First-principles data

Within DFT (r2SCAN), C1 Hf3 Mg1 (Pm-3m, #221) is found to have a cell volume V of 92.43 Å³ and a number of atoms in the cell of 5.

C1 K1 (Immm, #71) was studied in MS1, where its cell volume V equals 215.2 Å³ and its number of atoms in the cell equals 8.

S1 Ti3 (R-3c, #167) was studied in hybrid DFT (HSE06), where its unit cell volume (hexagonal axes, 24 atoms) equals 401.5 Å³ and its volume per atom equals 16.73 Å³.

Within r2SCAN+rVV10, As2 F2 O1 Sr2 Ti2 (I4/mmm, #139) is found to have a cell volume V of 314.0 Å³ and a number of formula units Z of 2.